Q: What does DFT (PBE) give for Ta3Sr2BaO9 (Cmmm)?
A: The cell volume V is 408.3 Å³, the number of atoms in the cell is 30 and the volume per atom is 13.61 Å³.

Task: estimate the EAM (force field) result for Al2Ag2Co (R3m).
Answer: cell volume V (hexagonal axes, 15 atoms) 234.7 Å³

Task: estimate the DFT (PBEsol) result for TaCo2Al5 (P2/m).
Answer: cell volume V (Z = 1) 111.6 Å³

Task: estimate the r2SCAN meta-GGA result for CdMg7Ag24F48 (P-1).
Answer: cell volume V 1074 Å³, number of formula units Z 1 and volume per atom 13.42 Å³

Q: What does r2SCAN meta-GGA give for Ba2Mg3In4Ga (P-4m2)?
A: The cell volume V (Z = 1) is 286.2 Å³.

Task: estimate the LAK result for VW2MoSi8 (P4/mmm).
Answer: cell volume V 160.3 Å³, number of formula units Z 1 and volume per atom 13.36 Å³

Q: What does r2SCAN meta-GGA give for SnGe2 (C2/m)?
A: The cell volume V (Z = 8) is 641.9 Å³.

Task: estimate the r2SCAN+rVV10 result for HgP2 (Pna21).
Answer: cell volume V (Z = 4) 272.8 Å³

Task: estimate the PBEsol+D3 result for AlGaMgSe4 (I-4).
Answer: cell volume V 338.8 Å³, number of formula units Z 2 and volume per atom 24.20 Å³

Q: What does DFT (PBEsol) give for IrCo3TaTi (R3m)?
A: The cell volume V (hexagonal axes) is 231.9 Å³ and the number of atoms in the cell is 18.

Q: What does r2SCAN meta-GGA give for Cu2PdMg3Y3 (P-62m)?
A: The cell volume V is 193.7 Å³ and the number of atoms in the cell is 9.

Task: estimate the DFT (PBEsol) result for VTaN2 (P4/mmm).
Answer: cell volume V (4 atoms) 38.39 Å³

Q: What does DFT (PBEsol) give for SnHfPb2O6 (P4mm)?
A: The cell volume V (10 atoms) is 138.8 Å³.

Q: What does AM05 give for Pb2AlTaO6 (Fm-3m)?
A: The cell volume V (Z = 4) is 484.2 Å³.

Task: estimate the r2SCAN meta-GGA result for CoFeLa2O6 (R-3).
Answer: cell volume V (hexagonal axes, 30 atoms) 344.3 Å³

Task: estimate the r2SCAN meta-GGA result for OsSc2Mg3 (P4/mmm).
Answer: cell volume V (6 atoms) 126.1 Å³

Task: estimate the rev-vdW-DF2 result for WO2 (Fm-3m).
Answer: cell volume V (Z = 4) 118.1 Å³

Task: estimate the DFT (PBEsol) result for GaIn2As3 (I-4m2).
Answer: cell volume V 316.1 Å³ and number of atoms in the cell 12

Q: What does r2SCAN+U give for CoPb2TeO6 (R-3)?
A: The cell volume V (hexagonal axes) is 387.9 Å³ and the number of atoms in the cell is 30.

Q: What does r2SCAN meta-GGA give for WNb (Pm-3m)?
A: The cell volume V is 33.61 Å³ and the number of formula units Z is 1.

Task: estimate the MACE-MPA-0 (machine-learned potential) result for TiWNi4 (C2/m).
Answer: cell volume V 149.5 Å³ and number of formula units Z 2

Q: What does r2SCAN meta-GGA give for Ca2PF (I41/amd)?
A: The cell volume V is 337.4 Å³ and the number of formula units Z is 4.

Task: estimate the DFT (PBEsol) result for WZr4Ge3 (I4/mcm).
Answer: cell volume V 576.0 Å³ and number of formula units Z 4

Q: What does r2SCAN+rVV10 give for NbTiSrTl5Se8 (Pc)?
A: The cell volume V (Z = 2) is 975.7 Å³ and the volume per atom is 30.49 Å³.